DFT results

Formula & Space group & Functional & Volume of the conventional unit cell (72 atoms) [Å³] \\
\hline
Tl$_{2}$Pd$_{3}$S$_{4}$ & Fddd, #70 & r2SCAN & 1629 \\